1. Sc2BaSi3O10 in P21/m, No. 11: r2SCAN, quasi-harmonic to first order, at constant pressure, with the electrons' part, if any constant-pressure heat capacity Cp at 300 K computed with the r2SCAN functional 272 J/(mol K)
2. potassium niobium sulfide KNbS2 in P63/mmc, No. 194: r2SCAN, quasi-harmonic to first order, at constant pressure constant-pressure heat capacity Cp at 300 K computed with the r2SCAN functional 90.0 J/(mol K)
3. K3LuB2O6 in Pnma, No. 62: r2SCAN, quasi-harmonic to first order, at constant pressure, with the electrons' part, if any constant-pressure heat capacity Cp at 300 K computed with the r2SCAN functional 221 J/(mol K)
4. Ni8Ta8GeSi7 in Pm, No. 6: r2SCAN, quasi-harmonic to first order, at constant pressure, with the electrons' part, if any constant-pressure heat capacity Cp at 300 K computed with the r2SCAN functional 547 J/(mol K)
5. Zn2SrGe2O7 in Cmcm, No. 63: r2SCAN, quasi-harmonic to first order, at constant pressure, with the electrons' part, if any constant-pressure heat capacity Cp at 300 K computed with the r2SCAN functional 228 J/(mol K)
6. AlGe3Si6 in I-4m2: r2SCAN, quasi-harmonic to first order, at constant pressure constant-pressure heat capacity Cp at 300 K computed with the r2SCAN functional 213 J/(mol K)
7. K4OBr2 in I4/mmm: r2SCAN, quasi-harmonic to first order, at constant pressure, with the electrons' part, if any constant-pressure heat capacity Cp at 300 K computed with the r2SCAN functional 177.1 J/(mol K)
8. gahnite (Al2ZnO4): r2SCAN, quasi-harmonic to first order, at constant pressure, with the electrons' part, if any constant-pressure heat capacity Cp at 300 K computed with the r2SCAN functional 119.7 J/(mol K) [observed: heat capacity = 119.36 J/(mol K) (298 K)]